DFT results

Formula & Symmetry & System & Theory & Remark & Result \\
\hline
rubidium gallium chromium oxide RbGaCr2O8 & C2/m & Ba_Rb center & HSE & further charges may be stable & trap level Et − Ev (0/1+) 2.82 eV; trap depth Ec − Et (0/1+) 0.94 eV \\
calcium cadmium antimonide CaCd2Sb2 & P-3m1 & temperature: 600, bands: hse06, carriers: holes, doping: 19 & AMSET without the carriers' screening of phonons (r2SCAN's bands fitted to HSE06's, with spin-orbit coupling) & - & Seebeck coefficient calculated with AMSET at 600 K and a hole concentration of 10¹⁹ cm⁻³ 305 μV/K; peak thermoelectric power factor (PF) for holes calculated with AMSET at 600 K 18.8 μW/(cm K²); maximum p-type power factor along the best axis at 600 K from AMSET 22.0 μW/(cm K²); p-type power factor anisotropy at 600 K (AMSET, best-axis peak over worst-axis value at the same doping) 1.3; peak p-type ZT at 600 K with an assumed lattice thermal conductivity 0.65 \\
La-Pd-Ga compound LaPd2Ga & P63/mmc & - & HSE & - & E_f -1.01 eV per atom \\
Na6O5AsI & F-43m & - & r²SCAN & - & formation energy relative to the convex hull 0.0 meV atom⁻¹; cohesive energy per atom 3.61 eV per atom; ρ 3.14 g/cm³; formation enthalpy with spin-orbit coupling -1.701 eV per atom \\